Crystal & Symmetry & Case & lab value & Functional & Remark & Result \\
\hline
tetragonal AlCuSe$_{4}$Si & I$\bar{4}$ & - & - & PET-OMat-S (machine-learned potential) & - & wavenumber of the lowest-lying optical phonon at the Brillouin zone centre (negative if imaginary) 71.62 1/cm \\
Ba4LaRu3O12 & C2/m & - & - & r2SCAN & - & Ba 5p orbital occupancy per atom 5.9; Ba 5p-band center vs. VBM (occupied states) -12.45 eV; La 5d orbital occupancy per atom 1.3; La 5d-band center vs. VBM (occupied states) -3.91 eV; La 4f orbital occupancy per atom 0.3; La 4f-band center vs. VBM (occupied states) -2.96 eV \\
antiperovskite GeOSr$_{3}$ & Pnma & - & - & r2SCAN & - & theoretical E$_{g}$ 0.64 eV \\
La2Ge2Se & R-3m & +2.25% shear strain between [0001] and [11-20] & - & PBEsol & - & near-Fermi-level density of states (DOS, window half-width ≈ 0.2 eV) 0.367 states/eV per atom; E(ε) − E(0) 2.015 meV per atom; stress in shear 1.146 GPa \\
rock-salt TeZn & - & - & - & vdW-DF-C09 & - & near-Fermi-level density of states (DOS, window half-width ≈ 0.2 eV) 0.482 states/eV per atom; ⟨v$_{F}$⟩ 6.365 10⁵ m/s \\
diamond (C) & - & pair made of a substitutional N atom and a substitutional O atom & - & HSE06 & shallow levels aren't counted & highest stable charge state q$_{max}$ 1 e; lowest stable net charge -1 e \\
tetragonal intermetallic Rh$_{4}$PdIn$_{5}$ & P4/mmm & - & - & r2SCAN & - & EFG V$_{zz}$ (Pd) 1.44 ×10²¹ V/m²; asymmetry parameter η of the Pd EFG tensor 0.00; magnitude of the Pd quadrupole coupling constant 23.0 MHz; highest NQR transition frequency for Pd 6.90 MHz \\
orthorhombic CuSeTe$_{2}$TlZr & Cmcm & - & - & r2SCAN+rVV10 & - & ΔE$_{hull}$ 0.0 meV per atom; cohesive energy E$_{c}$ 4.16 eV per atom; calculated density 7.36 g/cm3; SOC-corrected formation energy -0.768 eV per atom \\
YAuSn & P63mc & - & - & r2SCAN & - & formation energy -0.91 eV per atom \\
B2 RuV & - & - & - & MS2 & - & near-Fermi-level density of states (DOS, window half-width ≈ 0.4 eV) 1.478 states/eV per atom \\
Ag2BeSiS4 & Pc & - & - & r2SCAN & - & theoretical E$_{g}$ 2.86 eV \\
monoclinic chromium phosphide CrP$_{4}$ & C2/m & - & - & r2SCAN & - & plasma frequency 2.79 eV; rms band velocity at the Fermi level 4.43 ×10⁵ m/s; product of resistivity and mean free path 30.8 ×10⁻¹⁶ Ω m²; minimum plasma energy ħω_p 1.45 eV; ω$_{p}$,max 3.52 eV; figure of merit ρλ along the optimal transport axis 20.9 ×10⁻¹⁶ Ω m² \\
tetragonal intermetallic UIrGa$_{5}$ & P4/mmm & - & - & r2SCAN & - & interband ε$_{2}$ at 0.5 eV 41; interband ε$_{2}$ at 0.75 eV 41; interband ε$_{2}$ at 1 eV 40; interband ε$_{2}$ at 1.25 eV 40; interband ε$_{2}$ at 1.5 eV 28; interband ε$_{2}$ at 2 eV 23 \\
orthorhombic intermetallic YScPdAg & Amm2 & - & - & optB88-vdW & - & near-Fermi-level density of states (DOS, window half-width ≈ 0.2 eV) 0.703 states/eV per atom; ⟨v$_{F}$⟩ 3.714 10⁵ m/s \\
hexagonal intermetallic SrAg$_{5}$Bi$_{3}$ & P6mm & - & - & r2SCAN & - & volume 25.4 Å³ per atom \\
monoclinic hafnium zirconium nitride Hf$_{3}$ZrN$_{2}$ & C2/m & - & - & r2SCAN with the coupling to phonons & - & linear specific heat coefficient at the r2SCAN level 16.08 mJ/(mol K²) \\
cubic intermetallic Mn$_{24}$Al$_{5}$ & I$\bar{4}$3m & - & - & r2SCAN+DMFT at 600 K with a fixed double counting, paramagnetic, with an assumed rate for phonons & - & electrical resistivity at 600 K from dynamical mean-field theory 158 μΩ cm \\
chalcopyrite As$_{2}$GeZn & - & - & formation enthalpy -73.2 kJ/mol, or -0.19 eV/atom & r2SCAN & - & formation energy -0.23 eV per atom \\
orthorhombic AgFeO$_{4}$Se & P2$_{1}$2$_{1}$2$_{1}$ & - & - & r2SCAN+U+rVV10 & - & volume 12.9 Å³ per atom \\
monoclinic LaO$_{7}$Si$_{2}$Ti & C2 & - & - & r2SCAN+U & - & E$_{VBM}$ − E$_{VBM}$(opposite spin) 2.44 eV; opposite-spin CBM relative to the overall CBM 0.56 eV \\
orthorhombic BiS$_{3}$Sb & Pnma & - & - & r2SCAN+rVV10 & - & κ$_{L}$ along a at 300 K (BTE, r2SCAN) 0.66 W m-1 K-1; lattice thermal cond. κ$_{latt}$ ∥ b (T = 300 K, r2SCAN, Boltzmann eq.) 3.10 W m-1 K-1; lattice thermal conductivity κ$_{L}$ in the c direction at 300 K from the phonon BTE with the r2SCAN functional 1.01 W m-1 K-1; cutoff MFP giving half of the total lattice thermal conductivity at 300 K by the BTE with the r2SCAN meta-GGA 18.9 nm; r2SCAN-BTE orientationally averaged lattice thermal conductivity at 300 K in the isotopically pure limit 1.59 W m-1 K-1; four-phonon contribution to the total scattering rate of heat-carrying phonons at 300 K (BTE, r2SCAN) 8.0 % \\
cubic francium zinc fluoride Fr$_{2}$ZnF$_{6}$ & Fm$\bar{3}$m & - & - & r2SCAN & - & energy separation to the next valence band of the same spin 0.00 eV \\
rhombohedral lithium gold fluoride LiAuF$_{6}$ & R$\bar{3}$ & - & - & HSE06 & - & theoretical minimum vertical gap between the valence and conduction bands 4.30 eV; theoretical band gap in the presence of spin-orbit coupling 4.29 eV; theoretical minimum direct band gap with spin-orbit coupling 4.30 eV \\
monoclinic Al$_{3}$H$_{3}$Mn$_{2}$O$_{14}$Si$_{3}$ & P2$_{1}$/m & - & - & optB86b-vdW & - & m$_{spin}$(Mn) 4.16 μB \\
trigonal magnesium zirconium antimonide MgZrSb$_{2}$ & P$\bar{3}$m1 & - & - & r2SCAN+rVV10 & - & closest Mg–Sb contact distance 2.94 Å; closest Zr–Sb contact distance 2.94 Å \\
rhombohedral magnesium cadmium platinum silicide MgCdPt$_{3}$Si & R3m & - & - & r2SCAN & - & calculated density 12.73 g/cm3; avg. NN distance r$_{NN}$ 2.573 Å; cell length a 5.476 Å; cell parameter along the c axis 11.30 Å; mean Cd-site bond distance (CN = 16) 3.082 Å \\
Mg2Zr2Zn & I4/mmm & - & - & r2SCAN & - & wavenumber of the lowest-lying optical phonon at the Brillouin zone centre (negative if imaginary) 89.37 1/cm \\
orthorhombic bismuth chromium oxide BiCrO$_{3}$ & Pnma & at T = 300 K & - & r2SCAN+U & - & median mean free path of heat-carrying phonons 1.7 nm; median heat-carrier speed 2.2 km s⁻¹; median relaxation time of heat-carrying phonons 1.2 ps \\
AgZn2AlTe4 & I-42m & - & - & strained cells' levels (r2SCAN, without spin-orbit coupling) & - & deformation potential constant for holes 1.9 eV \\
Nb$_{2}$C(100) deposited on MgAl$_{2}$C$_{2}$(10$\bar{1}$1) & - & - & - & r2SCAN+rVV10 with HSE06 band edges & this method failed a lab check: a barrier's change between two metals on one substrate & n-SBH 1.38 eV; p-SBH 1.15 eV \\
orthorhombic intermetallic Sc$_{6}$Rh$_{5}$ & Immm & - & - & r2SCAN & metallic, and in good metals electrons carry most of the heat & B/G ratio 2.55; speed of sound (longitudinal) 5.36 km s⁻¹; transverse elastic wave velocity v$_{t}$ 2.72 km s⁻¹; average elastic wave velocity v$_{m}$ 3.05 km s⁻¹; Debye temperature T$_{D}$ 347 K; amorphous limit of the lattice thermal conductivity 0.88 W m-1 K-1 \\
beta-CaCu & Pnma & - & - & r2SCAN & - & Cu 3d orbital occupancy per atom 9.9; mean energy of the filled copper 3d states measured from the Fermi level -3.04 eV \\